{"compound": "Sr₄LaAsSe₄", "space_group": "I4/mmm", "method": "r2SCAN+rVV10", "volume of the unit cell [Å³]": 603.0, "number of atoms in the cell": 20, "volume per atom [Å³]": 30.15}
{"compound": "cubic germanium monotelluride", "space_group": "Fm3̄m", "method": "DFT-PBE", "cell volume V [Å³]": 221.2, "number of formula units Z": 4, "volume per atom [Å³]": 27.65}
{"compound": "BaAl₂Ge₂O₈", "space_group": "P3̄", "method": "rigid-ion Morse (force field)", "conventional cell volume [Å³]": 200.1, "number of atoms in the cell": 13}
{"compound": "zircon-type hafnium orthosilicate", "method": "DFT-PBEsol", "conventional cell volume (Z = 4) [Å³]": 258.5}
{"compound": "double perovskite barium manganese tungstate", "method": "DFT-HSE06", "remark": "not the ground state", "cell volume [Å³]": 552.0, "number of atoms in the cell": 40}
{"compound": "Rb₅Ca₂Y₂TaO₁₀", "space_group": "C2/m", "method": "DFT-r2SCAN", "volume of the conventional unit cell [Å³]": 658.4, "number of atoms in the cell": 40, "volume per atom [Å³]": 16.46}
{"compound": "LiMg3Hf4Co6", "space_group": "Pm", "method": "DFT-HSE06", "cell volume (14 atoms) [Å³]": 217.0}
{"compound": "Ga₈Ta₇MoF₄₈", "space_group": "P1", "method": "DFT-r2SCAN", "volume of the unit cell [Å³]": 1019, "number of atoms in the cell": 64}